DFT results

When ClK2O6Y (space group No. 225) is calculated with r²SCAN+D3(BJ)-ATM, the volume of the conventional unit cell is 477.8 Å³, the number of atoms in the cell is 40 and the volume per atom is 11.95 Å³.

We ran SevenNet-l3i5 (machine-learned potential) on L12 PdCu3 (space group Pm-3m) and found that its cell volume V (4 atoms) is 51.32 Å³.

We ran DFT-r2SCAN on As2In5Sb3 (space group No. 160) and found that its unit cell volume (hexagonal axes) is 975.7 Å³ and its number of formula units Z is 3.

When WZrS4 (space group I-4) is calculated with DFT-PBEsol, the unit-cell volume is 271.0 Å³ and the number of atoms in the cell is 12.

When MoSe4W (space group No. 12) is calculated with PET-OMAD-S+D3(BJ) (machine-learned potential), the conventional cell volume is 449.9 Å³ and the number of atoms in the cell is 24.

When As2Cs4S2Zn3 (space group No. 66) is calculated with HSE06+D3, the cell volume is 1248 Å³, the number of formula units Z is 4 and the volume per atom is 28.36 Å³.

We ran DFT-r2SCAN on AuIn2 (space group P63/mmc) and found that its unit-cell volume is 140.3 Å³, its number of atoms in the cell is 6 and its volume per atom is 23.38 Å³.

We ran BLYP on D023 hafnium trialuminide and found that its cell volume (16 atoms) is 284.2 Å³.

We ran DFT-PBEsol on Hf3Ru3BiAsP (space group P-6) and found that its unit cell volume (9 atoms) is 149.9 Å³.

When As2NbP2Ta (space group No. 2) is calculated with DFT-HSE06, the cell volume (12 atoms) is 202.3 Å³.

When Ta3Nb3W4Mo4 (space group Cmmm) is calculated with DFT-r2SCAN, the cell volume V (28 atoms) is 465.0 Å³ and the volume per atom is 16.61 Å³.

We ran rSCAN on D022 MoNi3 (space group I4/mmm) and found that its volume of the conventional unit cell (8 atoms) is 92.22 Å³.

We ran DFT-PBEsol on YScN2 (space group C2) and found that its unit cell volume (Z = 6) is 306.5 Å³ and its volume per atom is 12.77 Å³.

When ClH2S2Y (space group No. 11) is calculated with r²SCAN+rVV10, the conventional cell volume is 219.7 Å³, the number of atoms in the cell is 12 and the volume per atom is 18.31 Å³.

We ran DFT-r2SCAN on Al2Au3 (space group No. 166) and found that its unit cell volume (hexagonal axes, 15 atoms) is 254.9 Å³.

We ran DFT-HSE06 on GaAlO3 (space group P2/c) and found that its unit cell volume is 181.0 Å³ and its number of atoms in the cell is 20.

We ran DFT-r2SCAN on O6VY3 (space group No. 36) and found that its unit cell volume (40 atoms) is 535.2 Å³.

When Cu2Te2S (space group C2/m) is calculated with HSE03, the cell volume V is 459.1 Å³ and the number of formula units Z is 4.

When hafnium digermanide (space group No. 180) is calculated with SevenNet-0 (machine-learned potential), the volume of the conventional unit cell (Z = 3) is 160.0 Å³.

When GeNiPtSi (space group No. 11) is calculated with AM05, the unit cell volume is 112.5 Å³ and the number of formula units Z is 2.

We ran DFT-HSE06 on F2N3NaP2 (space group No. 143) and found that its volume of the unit cell (8 atoms) is 105.0 Å³.

We ran DFT-r2SCAN on Al2Ni3Si (space group No. 123) and found that its unit cell volume is 68.54 Å³ and its number of atoms in the cell is 6.

We ran r²SCAN+D3(BJ) on Ba2GeN4Si (space group No. 82) and found that its unit cell volume is 238.7 Å³ and its number of formula units Z is 2.

We ran DFT-PBEsol on GeSi5 (space group No. 119) and found that its cell volume is 245.4 Å³ and its number of formula units Z is 2.

When niobium carbide (space group No. 194) is calculated with DFT-PBEsol, the volume of the conventional unit cell is 89.85 Å³ and the number of formula units Z is 4.

When SiSn (space group No. 225) is calculated with DFT-r2SCAN, the volume of the conventional unit cell is 177.4 Å³, the number of formula units Z is 4 and the volume per atom is 22.18 Å³.

We ran revTPSS on CuHgO6Se2 (space group No. 14) and found that its unit-cell volume (40 atoms) is 602.0 Å³.

We ran optB86b-vdW on CGaV2 (space group No. 166) and found that its cell volume (hexagonal axes) is 142.7 Å³ and its number of atoms in the cell is 12.

We ran PBE+U on Au2F14MnZr2 (space group No. 12) and found that its volume of the unit cell is 605.7 Å³, its number of formula units Z is 2 and its volume per atom is 15.94 Å³.

When NiPRh (space group No. 129) is calculated with DFT-r2SCAN, the unit cell volume is 71.11 Å³ and the number of atoms in the cell is 6.

We ran PET-OMat-S (machine-learned potential) on AlCoNiTi (space group No. 47) and found that its unit-cell volume (Z = 1) is 50.56 Å³ and its volume per atom is 12.64 Å³.

When O16Sn3TiZr4 (space group No. 25) is calculated with rigid-ion Morse (force field), the cell volume is 293.7 Å³ and the number of formula units Z is 1.